C12H9Ag3As2N2O12 in P-1 / r2SCAN+rVV10 / E_f: -0.4 eV atom⁻¹
PdPt2Zn4 in I4/mmm, tetragonal / r2SCAN meta-GGA (remark: elastically unstable) / stiffness coefficient c11: 159 GPa / stiffness coefficient c12: 175 GPa / stiffness coefficient c13: 116 GPa / stiffness coefficient c33: 253 GPa / stiffness coefficient c44: 78.3 GPa / stiffness coefficient c66: 102 GPa